Simulation summary

cubic AlCoTaLi [F$\bar{4}$3m] by PET-OMat-S (machine-learned potential) → unit cell volume 210.4 Å³, number of formula units Z 4